compound  symmetry  method  remark  bulk-to-shear modulus ratio  P-wave velocity V<sub>P</sub> [km/s]  v<sub>t</sub> [km/s]  v<sub>m</sub> [km/s]  Debye temperature θ<sub>D</sub> [K]  minimum lattice contribution to the thermal conductivity [W m-1 K-1]
tetragonal Y<sub>4</sub>PtSe<sub>3</sub>  I4/mmm, no. 139  r2SCAN  metallic, and in good metals electrons carry most of the heat  1.98  4.31  2.37  2.64  271  0.60